Calculated properties

formula  symmetry  system  method  remark  result
ordered Ga0.2Al0.8N  P3m1  -  r2SCAN  -  density 3.88 g/cm³; E_hull (compound itself excluded from the hull) 4 meV per atom; cohesive energy per atom 5.55 eV atom⁻¹
MgHg2Se3  Imm2  temperature: 300  PBEsol  without scattering by electrons  largest eigenvalue of the κl tensor at 300 K (Peierls–Boltzmann equation, DFT-PBEsol) 1.24 W/mK; average κL at 300 K without isotope scattering (PBEsol, phonon BTE) 0.99 W/mK; κL along a at 300 K (PBEsol, phonon BTE) 1.24 W/mK; κL along b at 300 K (BTE, PBEsol) 0.78 W/mK; phonon contribution to the thermal conductivity along c at 300 K (Peierls–Boltzmann equation, GGA-PBEsol) 0.93 W/mK